DFT results

Crystal; Symmetry; Theory; Thermal pressure coefficient along the a axis at room temperature [MPa/K]; Thermal pressure slope ∂P_th/∂T along b at room temperature [MPa/K]; Thermal pressure coefficient along the c axis at room temperature [MPa/K]
CrFeP; Pnma; DFT-r2SCAN; 4.6; 4.6; 5.2
CuAu-ordered GaAs0.5P0.5; -; DFT-r2SCAN; 1.4; 1.4; 1.4
tetragonal trinickel phosphide; -; DFT-r2SCAN; 7.5; 7.5; 7.7